Computed values

[r²SCAN+rVV10] orthorhombic TlPbBr2Cl (space group Cmcm, no. 63): unit cell volume (20 atoms) = 652.4 Å³
[PBEsol] tetragonal Ti2NiB2 (space group P4/mbm, no. 127): unit cell volume = 101.7 Å³, number of formula units Z = 2
[MACE-MPA-0 (machine-learned potential)] rhombohedral LuInGa2O6 (space group R3, no. 146): unit cell volume (hexagonal axes, Z = 3) = 349.7 Å³
[r²SCAN+U] hexagonal Ca5V3O13 (space group P6_3/m, no. 176): unit cell volume = 580.9 Å³, number of formula units Z = 2
[PBE+U] monoclinic Ca2FeMoO6 (space group P2_1/c, no. 14): unit cell volume = 241.4 Å³, number of atoms in the cell = 20, volume per atom = 12.07 Å³
[LDA] monoclinic Sr2MgPbS4 (space group P2/m, no. 10): unit cell volume (Z = 1) = 190.6 Å³, volume per atom = 23.82 Å³
[optB88-vdW] hexagonal rubidium antimonide (space group P6_3/mmc, no. 194): unit cell volume = 390.9 Å³, number of formula units Z = 2
[PBE] tetragonal Rb2AuSn (space group I-42m, no. 121): unit cell volume (Z = 8) = 1565 Å³